r2SCAN run on tetragonal Al4Pt3PdSr2 (P-4m2) finished: width of the photon-energy range with hyperbolic dispersion = 0.00 eV, mean ε2 over 800–2500 nm (interband only, no Drude term) = 42
HSE06 run on tetragonal VTa2O6 (P42/mnm), Ga substitutional on vanadium, on 1 of 4 sublattice sites (remark: not the ground state; doubtful: it includes the strain energy of another functional's geometry) finished: substitution energy = 3.6 eV
r2SCAN run on monoclinic Ag3O4 (P21/c), (010)-oriented surface, top layer Ag, then O and O finished: WF = 6.0 eV
r2SCAN run on monoclinic NpAgCa2O6 (C2/m) finished: energy above the convex hull = 58 meV per atom, cohesive energy of the solid = 5.46 eV/atom, volumetric mass density = 5.96 g/cc, energy of formation including the spin-orbit interaction = -2.647 eV/atom
PBEsol run on hexagonal LaSeF (P63/mmc), biaxial ε∥ = +2%, (0001) plane finished: V/N = 21 Å³/atom
r2SCAN run on orthorhombic In3La4Si (Pmm2) finished: elastic constant C44 = 23.6 GPa, elastic constant C55 = 20.2 GPa, elastic constant C66 = 53.0 GPa
r2SCAN run on LaAuAl3 (I4mm), (001) surface, ending in La over Al and, on the other side, ending in Au over 2 Al finished: average surface formation energy = 1.47 J/m^2, mean tensile surface stress τ (in-plane average) = 0.2 N/m
r2SCAN + spin-orbit coupling run on C4H8N3O3P (P21) finished: spin-orbit-induced spin splitting in the valence band = 0.00 meV, conduction-band spin splitting = 0.00 meV